[r2SCAN+U] LiTiVO4 in P4_322: cell volume (Z = 4) = 292.9 Å³
[HSEsol] YAgSe2 in I4_1/amd: unit cell volume = 377.3 Å³, number of atoms in the cell = 16